Calculated properties

Compound, Symmetry, Method, Unit-cell volume (Z = 2) [Å³], Volume per atom [Å³]
orthorhombic YInN2, Pmn21, PET-MAD-S 1.6 (machine-learned potential), 135.7, 16.96